r²SCAN predicts that ZnInGaO4 in R3m has a volume of the conventional unit cell (hexagonal axes) of 245.3 Å³ and a number of formula units Z of 3.

r²SCAN predicts that tetragonal Ag4InSc5 in P4/mmm, tetragonal has a volume of the conventional unit cell (Z = 1) of 205.0 Å³.

r2SCAN+rVV10 predicts that Mg5CdS6 in P31m has a volume of the conventional unit cell of 274.8 Å³ and a number of formula units Z of 1.

r²SCAN predicts that Zr10Ga3Bi3 in P-62m has a volume of the conventional unit cell of 352.5 Å³ and a number of atoms in the cell of 16.